First-principles data

crystal & space group & method & result \\
\hline
YbRuO3 & Pnma & r2SCAN & cell volume (Z = 4) 225.0 Å³ \\
Sr2Ga2Ge & C2/m, No. 12 & PET-MAD-S 1.6 (machine-learned potential) & cell volume 540.8 Å³; number of atoms in the cell 20; volume per atom 27.04 Å³ \\
Zr2S3O & Pmc21, No. 26 & r²SCAN+D3(BJ)-ATM & cell volume (12 atoms) 190.5 Å³; volume per atom 15.88 Å³ \\
Co2Ga5 & P63/mmc, No. 194 & r2SCAN & cell volume (Z = 4) 384.4 Å³ \\
SrLaMgFeO6 & P21/m, No. 11 & r²SCAN+rVV10 & cell volume 226.6 Å³; number of atoms in the cell 20 \\
Nb12Si11B & Amm2, No. 38 & PBEsol & cell volume 710.9 Å³; number of atoms in the cell 48 \\
Ba3Hf2O7 & I4/mmm, No. 139 & PBE0 & cell volume (24 atoms) 379.0 Å³ \\
Pt3Cd7 & Imm2, No. 44 & r2SCAN & cell volume (Z = 8) 1770 Å³; volume per atom 22.12 Å³ \\
La4Sb2S3 & P-3m1 & rVV10 & cell volume (9 atoms) 291.8 Å³ \\
ZrMoN2 & P-6m2 & PBE & cell volume 44.83 Å³; number of atoms in the cell 4 \\
Lu2ZrN3 & P-3m1, No. 164 & r2SCAN & cell volume (6 atoms) 76.56 Å³ \\
ScZrP2 & P4/mmm & MACE-MPA-0 (machine-learned potential) & cell volume 73.45 Å³; number of atoms in the cell 4; volume per atom 18.36 Å³ \\
Au3InBi & P21/c, No. 14 & r²SCAN+rVV10 & cell volume 444.0 Å³; number of formula units Z 4 \\
NiPd2Te6 & C2/m, No. 12 & r²SCAN+rVV10 & cell volume (18 atoms) 430.2 Å³ \\
BaSrAsI & R3m, No. 160 & r2SCAN & cell volume (hexagonal axes, Z = 3) 469.6 Å³ \\
KMg2MoF8 & C2/m & r²SCAN+U & cell volume (Z = 2) 348.0 Å³; volume per atom 14.50 Å³ \\